DFT results

Crystal  Space group  System  Method  Remark  Result
tetragonal AgAlSiO₄  I4̄  -  r²SCAN shifted to the HSE06 gap  -  direct optical absorption onset E_onset at 1 μm⁻¹ 4.89 eV; calculated absorption onset relative to the band gap 0.83 eV; direct optical absorption onset E_onset at 10 μm⁻¹ 7.09 eV; direct absorption coefficient at 589 nm 0.00 per μm; ideal PCE at 0.5 μm absorber thickness (direct transitions only) 0.0 %
monoclinic Ce₂GdRu₂  C2/c  99Ru Mössbauer spectrum  DFT-r2SCAN  -  δIS (Ru, rel. to Ru metal) -0.08 mm/s; electric quadrupole interaction parameter eQV_zz for ruthenium 1.16 mm/s; Vzz at the Ru nucleus 15.0 ×10²¹ V/m²; η of the EFG at Ru 0.72
monoclinic In₅Ga₆Sn  C2/m  -  DFT-r2SCAN  -  Vzz at the Sn nucleus 5.75 ×10²¹ V/m²; η of the EFG at Sn 0.18
monoclinic Ba₂PdAu₂  C2/m  -  DFT-r2SCAN  -  mean Bader basin volume V_Bader of Ba 28.3 Å³; mean Bader basin volume V_Bader of Pd 27.0 Å³; mean Bader basin volume V_Bader of Au 33.2 Å³
monoclinic La₂NiPtCu₄  Pm  superlattice with 1/1 periodicity  DFT-PBEsol  -  V/N 18.2 A^3/atom
trigonal BaHgNiF₆  P3̄1c  -  r²SCAN+U  -  Vzz at the Ba nucleus -2.95 ×10²¹ V/m²; η of the EFG at Ba 0.00; magnitude of e²qQ/h at the Ba site 16.8 MHz; maximum barium nuclear quadrupole resonance (NQR) frequency 8.42 MHz; η of the EFG at Ni 0.00
orthorhombic Ca₃Cd₂Tl  Cmmm  -  DFT-r2SCAN  -  D(EF) 0.53 per eV per atom
Sc2SiO4(CO3)  P-1  electrons  HSE06 + spin-orbit coupling  -  S (600 K, doping 1e+18 cm⁻³) -766 μV/K; S (600 K, doping 1e+19 cm⁻³) -568 μV/K; S (600 K, doping 1e+20 cm⁻³) -370 μV/K; S (600 K, doping 1e+21 cm⁻³) -169 μV/K
CuScAs2O7  C2  -  DFT-r2SCAN  -  Froehlich coupling parameter of the electron polaron 1.98; electron polaron stabilization energy 101 meV; polaron effective mass m*p (electron) 0.69 m_0; averaged LO-phonon energy ELO 49 meV
orthorhombic AgIn₃Sn  Fmmm  -  DFT-r2SCAN  -  CIELAB lightness L* 94; CIELAB a* 0.00; b* 1; CIELAB chroma 1
monoclinic Ti₂V₃C₄  C2/m  under an applied pressure of 4 GPa  DFT-HSE06  -  calculated band-gap energy 0.00 eV
tetragonal Sr₂MgCu₃Ga₄  P4̄m2  -  DFT-r2SCAN  -  bare Drude plasma energy 5.52 eV; unscreened plasma energy (minimum over polarisation directions) 4.45 eV; energy of the lowest plasmon mode 12.50 eV; quasi-static Q_LSPR (−ε1/ε2) at 633 nm 1.2; total solar absorptance of an opaque surface 28 %; visible light transmission (VLT) through a 10 nm film 39 %
a-Si₀.₅₃Mg₀.₄₇O₁.₅₃  -  -  r²SCAN+rVV10  a learned potential made the glass  Cahill-Pohl minimum thermal conductivity at 300 K 1.2 W/mK; κ_min (Cahill-Pohl, high-T limit) 1.5 W/mK; longitudinal elastic wave speed 6.62 km/s; transverse sound velocity 3.68 km/s
tetragonal Nb₄AgAu₅  P4/mmm  -  DFT-r2SCAN  -  bare Drude plasma energy 5.96 eV; unscreened plasma energy (minimum over polarisation directions) 3.48 eV; energy of the lowest plasmon mode 12.23 eV; quasi-static Q_LSPR (−ε1/ε2) at 633 nm 0.56; total solar absorptance of an opaque surface 32 %; visible light transmission (VLT) through a 10 nm film 27 %
tetragonal Tl₃UF₈  I4/mmm  -  r²SCAN+U  -  CBM effective mass 38.00 m_0
a-Si₀.₈₈Ca₀.₁₂OxNy (N/(N+O) = 0.59)  -  -  r²SCAN with HSE06's shift  a learned potential made the glass  calculated Tauc gap 4.756 eV; index of refraction at 633 nm 1.842
Rb2PdBrCl3  Amm2  -  r²SCAN+rVV10  -  mean net atomic charge of Rb from Bader analysis 0.86 e; mean net atomic charge of Pd from Bader analysis 0.59 e; mean net atomic charge of Br from Bader analysis -0.51 e; mean net atomic charge of Cl from Bader analysis -0.60 e
hexagonal SrIr₃Cu₂  P6/mmm  -  DFT-r2SCAN  -  iridium 5d occupation number per atom 8.1; centroid of the occupied Ir 5d PDOS (EF = 0) -2.70 eV; copper 3d occupation number per atom 9.7; centroid of the occupied Cu 3d PDOS (EF = 0) -3.03 eV
rhombohedral SrNi₂In  R3m  -  DFT-r2SCAN  -  width of the hyperbolic region 0.00 eV; ⟨ε2^inter⟩ (800–2500 nm) 38
monoclinic CuZn₃O(PO₄)₂  C2/m  -  DFT-r2SCAN  -  CBM effective mass 16.00 m_0
cubic Zn₈Se₇S  F4̄3m  iron incorporated on the zinc sublattice (Fe_Zn), 16e site (0.62, 0.62, 0.62)  r²SCAN with HSE06 band edges  -  FWHM at 300 K of the luminescence from electron capture by a centre of charge +1 0.26 eV
cubic Th₃As₄  I4̄3d  temperature: 600, bands: hse06, carriers: holes, doping: 19  AMSET without the carriers' screening of phonons (r²SCAN's bands fitted to HSE06's, with spin-orbit coupling)  -  Seebeck coefficient calculated with AMSET at 600 K and a hole concentration of 10¹⁹ cm⁻³ 427 μV/K
rhombohedral C₉H₂₇Ge₄  R3̄  -  DFT-HSE06  -  calculated smallest valence-to-conduction band separation at the same k-point 5.16 eV; calculated E_gap with SO coupling 5.10 eV
rhombohedral La₈Ir₃Au₃N  R3̄m  -  DFT-r2SCAN  -  reflectivity at 450 nm 36 %; reflectivity at 550 nm 33 %; reflectivity at 633 nm 47 %; reflectivity at 650 nm 49 %